{"formula": "monoclinic CrSb(PO4)2", "sg": "P21/m, No. 11", "case": "(010)-oriented surface, terminated by 2 O over CrSbP2O4, from the bulk band edges", "xc": "HSE06", "surface electron affinity [eV]": 4.19}
{"formula": "monoclinic HfGe2O6", "sg": "C2/c, No. 15", "case": "(100)-oriented surface, terminated by O over Ge, O and O, from the bulk band edges", "xc": "HSE06", "surface electron affinity [eV]": 3.46}